Calculated properties

At the r2SCAN level, PbBeO3 (C2/m, #12) shows a total magnetic moment of 0.00 μB per formula unit.

According to r²SCAN+rVV10, Mg8Mn2Si5 (I4/m, #87) has a net moment per formula unit of 0.00 μB.

At the r2SCAN level, NaBaFe2O6 (C2/m, #12) shows a total magnetic moment of 0.00 μB per formula unit.

According to WC, ZrScRu2Co4C2 (I4/mmm, #139) (remark: another spin order may be lower) has a total spin moment of 0.88 μB/formula unit.

According to r2SCAN, AlIr2O6 (C2/m, #12) (remark: the magnetic order is undecided) has a net magnetic moment of 0.07 μB per formula unit.

According to HSE06, MnAs2O6 (P-31m, #162) (remark: other calculations of this phase find no net moment) has a total spin moment of 5.00 μB/formula unit.

At the HSE06+D3 level, AuGaS3 (Pmma, #51) shows a magnetic moment per formula unit of 0.00 μB.

At the r2SCAN level, K2SO3 (P-3m1, #164) shows a magnetic moment per formula unit of 0.00 μB.